HSE06 gives Ge on Ga's site next to Ti on Ga's site in β-Ga2O3 in C2/m an association energy (energy released on pairing) for Fermi level at the host's own trapped hole's level of -0.30 eV, an association energy (energy released on pairing) for Fermi level in the middle of the gap of -0.30 eV, an association energy (energy released on pairing) for Fermi level at the conduction band minimum of 0.04 eV and an association energy (energy released on pairing) for neutral pair from neutral constituents of 0.04 eV.
r2SCAN with HSE06 band edges gives the Zn_{i} defect in ilmenite-type ZnTiO3 (remark: further charges may be stable) an emission bandwidth at 300 K for hole capture by a center of charge 0 of 0.43 eV.